DFT results

- rhombohedral Ni3Se2: GGA-PBE unit-cell volume (hexagonal axes, 15 atoms) 229.1 Å³
- Au6AgBa2 (space group P31m, no. 157): r²SCAN conventional cell volume (Z = 8) 1798 Å³, volume per atom 24.97 Å³
- LuSeO3F (space group P2_1/m, no. 11): SevenNet-l3i5 (machine-learned potential) unit cell volume (12 atoms) 193.9 Å³
- In2PdNi2 (space group P3m1, no. 156): HSE06 cell volume 82.29 Å³, number of atoms in the cell 5, volume per atom 16.46 Å³
- Ag2GaAlTe4 (space group Fmm2): HSE06 unit-cell volume 986.0 Å³, number of formula units Z 4, volume per atom 30.81 Å³
- MoTa (space group Pm-3m, no. 221): GGA-PBE cell volume 33.69 Å³, number of atoms in the cell 2, volume per atom 16.85 Å³
- K2NiF4-type Ca2GeO4: PET-MAD-S 1.6 (machine-learned potential) unit-cell volume (14 atoms) 163.7 Å³
- ZnMgTe2 (space group P-4m2, no. 115): AM05 cell volume 126.3 Å³, number of formula units Z 1
- Mn2AgSe4 (space group P2/m, no. 10): r²SCAN cell volume V 152.5 Å³, number of atoms in the cell 7
- BiRbO3 (space group R-3, no. 148): r²SCAN unit cell volume (hexagonal axes, 30 atoms) 551.4 Å³
- Zr2Yb2O5Se2 (space group I4/mmm, no. 139): r²SCAN volume of the conventional unit cell (Z = 2) 378.8 Å³
- Bi2Ti6P (space group P-62m, no. 189): MACE-MPA-0 (machine-learned potential) volume of the unit cell (9 atoms) 162.1 Å³
- AcLaLi4K2As4 (space group C2/m, no. 12): HSE06 unit cell volume (24 atoms) 608.2 Å³
- Ga3As2Sb (space group Imm2, no. 44): PET-OMAD-S (machine-learned potential) unit cell volume (Z = 2) 294.1 Å³
- CaV2O6 (space group C2/m): r²SCAN+rVV10 cell volume V (Z = 2) 241.9 Å³
- In3AlSb4 (space group P3m1): GGA-PBEsol unit cell volume 265.7 Å³, number of formula units Z 1, volume per atom 33.21 Å³
- CdI2-type SiS2 (space group P-3m1): r²SCAN+rVV10 cell volume V (Z = 1) 54.96 Å³, volume per atom 18.32 Å³
- C14 ZrAl2 (space group P63/mmc): optB88-vdW cell volume 212.2 Å³, number of formula units Z 4, volume per atom 17.68 Å³
- ZnNi8Y3 (space group R3m, no. 160): r²SCAN conventional cell volume (hexagonal axes, Z = 3) 513.4 Å³
- Bi2Cl9 (space group R-3, no. 148): r²SCAN conventional cell volume (hexagonal axes, 66 atoms) 2649 Å³, volume per atom 40.13 Å³
- HfAl2MgN4 (space group P2/m, no. 10): r²SCAN unit cell volume (Z = 1) 77.28 Å³, volume per atom 9.661 Å³
- IrLaH6 (space group R-3m, no. 166): r²SCANh unit cell volume (hexagonal axes) 224.9 Å³, number of atoms in the cell 24
- WMoSr4O8 (space group Cmmm, no. 65): r²SCAN volume of the unit cell (28 atoms) 401.8 Å³
- Bi2Ti3TaP2 (space group P3m1, no. 156): LDA unit cell volume (8 atoms) 143.7 Å³
- Nb2SiS4F3 (space group R3m): vdW-DF3-opt2 unit cell volume (hexagonal axes) 1184 Å³, number of atoms in the cell 60
- BaS (space group P6_3/mmc, no. 194): r²SCAN unit cell volume 130.6 Å³, number of formula units Z 2
- Cu6Ge (space group R-3m, no. 166): GGA-PBEsol cell volume V (hexagonal axes) 249.9 Å³, number of atoms in the cell 21
- rutile NbO2: GGA-PBEsol (remark: doubtful) cell volume 69.51 Å³, number of formula units Z 2
- Pb3Mg4Na4 (space group Pmmm, no. 47): r²SCAN unit-cell volume (Z = 1) 305.0 Å³
- TiHfSi2 (space group Cmmm, no. 65): GGA-PBEsol unit cell volume (8 atoms) 124.9 Å³
- Ru2UPa (space group F-43m, no. 216): GGA-PBE unit cell volume 285.3 Å³, number of formula units Z 4
- Nb2ZrC3 (space group I4/mmm, no. 139): r²SCAN volume of the conventional unit cell (12 atoms) 141.6 Å³